First-principles data

thallium phosphide (TlP) in I4/m, under 1 GPa pressure by HSE06 hybrid DFT -> density of states within about 0.2 eV of the Fermi level 0.276 states/eV per atom
CrNi₂ in Cmcm, constrained to the WNi₂ lattice by r2SCAN meta-GGA -> density of states within about 0.2 eV of the Fermi level 0.905 states/eV per atom
Hf₂VN₃ in P3̄m1 by DFT (PBEsol) (remark: doubtful) -> density of states within about 0.2 eV of the Fermi level 0.479 states/eV per atom, shear modulus (Hill average) 169.2 GPa, Young's modulus (Hill average) 424.1 GPa, elastic constant C11 490.7 GPa, elastic constant C12 155.1 GPa, elastic constant C13 206.5 GPa
LaCr₂Si₂C in P4/mmm, uniaxial strain ε = +0.5% along [001] by DFT-LDA -> density of states within about 0.2 eV of the Fermi level 0.721 states/eV per atom, energy relative to the unstrained cell 0.265 meV/atom, uniaxial stress, positive in tension 1.306 GPa